compound & space group & functional & result \\
\hline
La2Pt3CuAs4 & P-4m2 & r²SCAN & colour CIELAB (L*) 73; colour CIELAB (a*) -4; colour CIELAB (b*) -3; colour CIELAB (C*) 4 \\
Ba$_3$YBi$_2$O$_9$ & P$\bar{3}$m1 & r²SCAN & colour CIELAB (L*) 46; colour CIELAB (a*) -4; colour CIELAB (b*) -6; colour CIELAB (C*) 7 \\
SrLaMg$_2$Ni & P4/mmm & r²SCAN & colour CIELAB (L*) 75; colour CIELAB (a*) 1; colour CIELAB (b*) 0.00; colour CIELAB (C*) 2 \\
Bi$_2$Sn$_3$Te$_6$ & R3m & r2SCAN+rVV10 & colour CIELAB (L*) 83; colour CIELAB (a*) -1; colour CIELAB (b*) -5; colour CIELAB (C*) 5 \\
Mg$_4$Ag$_4$Ga$_3$ & C2/m & r²SCAN & colour CIELAB (L*) 88; colour CIELAB (a*) 0.00; colour CIELAB (b*) -4; colour CIELAB (C*) 4 \\
InSn$_2$GeTe$_4$ & P2/m & r2SCAN+rVV10 & colour CIELAB (L*) 87; colour CIELAB (a*) 2; colour CIELAB (b*) 0.00; colour CIELAB (C*) 2 \\
Zr$_2$PtGa$_2$ & P4/mbm & r²SCAN & colour CIELAB (L*) 76; colour CIELAB (a*) -1; colour CIELAB (b*) -1; colour CIELAB (C*) 2 \\
L12 LaTl$_3$ & Pm$\bar{3}$m & r²SCAN & colour CIELAB (L*) 89; colour CIELAB (a*) -2; colour CIELAB (b*) 13; colour CIELAB (C*) 13 \\
cubic tantalum carbide & - & r²SCAN & colour CIELAB (L*) 82; colour CIELAB (b*) 29; colour CIELAB (C*) 29 \\
CaNbIr & P4/nmm & r²SCAN & colour CIELAB (L*) 69; colour CIELAB (a*) 2; colour CIELAB (b*) 7; colour CIELAB (C*) 7 \\
CaLaSn6 & P4/mmm & r²SCAN & colour CIELAB (L*) 90; colour CIELAB (a*) 0.00; colour CIELAB (b*) 5; colour CIELAB (C*) 5 \\
Cu$_2$ZnIn & P4/mmm & r²SCAN & colour CIELAB (L*) 88; colour CIELAB (a*) 0.00; colour CIELAB (b*) -2; colour CIELAB (C*) 2 \\
Ba$_2$Au$_7$In & P$\bar{4}$m2 & r²SCAN & colour CIELAB (L*) 79; colour CIELAB (a*) 2; colour CIELAB (b*) 10; colour CIELAB (C*) 10 \\
KHPo & Pm & r2SCAN+rVV10 & colour CIELAB (L*) 68; colour CIELAB (a*) -6; colour CIELAB (b*) 16; colour CIELAB (C*) 17 \\
Ca$_2$Pd$_3$GaSi$_4$ & P$\bar{4}$m2 & r²SCAN & colour CIELAB (L*) 75; colour CIELAB (a*) 5; colour CIELAB (b*) 6; colour CIELAB (C*) 8 \\
FePd$_3$Pt$_2$ & Cmmm & r²SCAN & colour CIELAB (L*) 87; colour CIELAB (a*) 0.00; colour CIELAB (b*) 1; colour CIELAB (C*) 1 \\